First-principles data

Formula  Space group  Theory  Remark  Result
lead scandium niobate  P4/mmm  DFT-HSE06  -  conventional cell volume (Z = 1) 133.5 Å³; volume per atom 13.35 Å³
TlYSe2  R-3m  r2SCAN+rVV10  -  volume of the unit cell (hexagonal axes) 343.6 Å³; number of formula units Z 3
thortveitite-type Sc2Ge2O7  C2/m  MS1  -  volume of the conventional unit cell 278.6 Å³; number of atoms in the cell 22
In2MoO3  P3  DFT-r2SCAN  -  unit cell volume 969.3 Å³; number of formula units Z 9
Ba2MoWO6  Fm-3m  PET-OMat-S (machine-learned potential)  -  unit-cell volume 582.1 Å³; number of atoms in the cell 40; volume per atom 14.55 Å³
Co4Ga  P-1  DFT-r2SCAN  -  unit-cell volume 228.0 Å³; number of atoms in the cell 20
FePt2Au  P4/mmm  DFT-PBEsol  -  conventional cell volume 58.80 Å³; number of formula units Z 1; volume per atom 14.70 Å³
Ag2In3Sn  C2/m  DFT-PBEsol  -  volume of the conventional unit cell (Z = 2) 264.2 Å³; volume per atom 22.02 Å³
rock-salt ScN  Fm-3m  DFT-PBE  -  cell volume V 92.02 Å³; number of atoms in the cell 8
ilmenite-type nickel titanate  -  DFT-r2SCAN  -  unit-cell volume (hexagonal axes, Z = 6) 300.0 Å³; volume per atom 10.00 Å³
MgMn2B2  I4/mmm  DFT-r2SCAN  doubtful: it relaxed to a cell whose proportions differ from the given one's by over 8%  volume of the conventional unit cell (10 atoms) 107.2 Å³; volume per atom 10.72 Å³
Ba2Cd3Ag  R-3m  DFT-r2SCAN  -  cell volume V (hexagonal axes) 529.2 Å³; number of atoms in the cell 18
BaNb5VO16  Amm2  PBE+U  -  cell volume V 621.9 Å³; number of atoms in the cell 46; volume per atom 13.52 Å³
Y2SiAlC  P4/mmm  PET-OMat-S (machine-learned potential)  -  unit-cell volume 94.59 Å³; number of formula units Z 1; volume per atom 18.92 Å³
antiperovskite Mg3NSb  -  N12  -  volume of the conventional unit cell 79.46 Å³; number of formula units Z 1; volume per atom 15.89 Å³
SrYPb6  Fm-3m  DFT-HSE06  -  unit cell volume (32 atoms) 953.6 Å³
Lu2MgGa2  P4/mbm  DFT-r2SCAN  -  unit-cell volume 216.5 Å³; number of atoms in the cell 10
Cs3AuI2  Amm2  r2SCAN+rVV10  -  volume of the conventional unit cell (12 atoms) 553.4 Å³; volume per atom 46.12 Å³
Co7Cu  Fm-3m  DFT-PBEsol  -  unit cell volume 334.9 Å³; number of atoms in the cell 32
cubic zirconium carbide  -  rMS-RPBEl  -  cell volume (8 atoms) 104.7 Å³; volume per atom 13.09 Å³
K2BiIO6  Fm-3m  DFT-PBEsol  -  unit-cell volume 587.6 Å³; number of atoms in the cell 40
Ta3N4  Pm-3m  DFT-PBE  -  unit-cell volume (7 atoms) 79.31 Å³
InGaAl4Te6  Cm  r2SCAN+D4  -  unit cell volume (24 atoms) 781.9 Å³; volume per atom 32.58 Å³
DyAl3C3  P63/mmc  DFT-r2SCAN  -  cell volume (14 atoms) 174.9 Å³